Computed values

formula & symmetry & theory & result \\
\hline
NiPt3 & P-6m2 & DFT (r2SCAN) & cohesive energy 5.43 eV atom⁻¹; theoretical density 18.49 g/cc \\
Ba6IrO2 & C2/m & r2SCAN+rVV10 & cohesive energy 4.21 eV atom⁻¹; theoretical density 4.48 g/cc; ΔH_f (incl. SOC) -1.234 eV atom⁻¹ \\